Computed values

Q: What does r2SCAN+U+rVV10 give for nickel dioxide (R-3m)?
A: The monolayer EA is 6.96 eV, the geometric thickness of one layer (without vdW radii) is 1.89 angstrom, the layer strain upon isolation from the bulk is 0.0 %, the centre-to-centre layer separation in the crystal is 4.81 angstrom and the minimum interatomic separation between neighbouring layers is 2.91 angstrom.